Computed values

Pt7Pd (space group Fm-3m), +1.5% biaxial strain in the (001) plane; PBEsol+DMFT; electronic specific heat coefficient 35.760 mJ/(mol K²)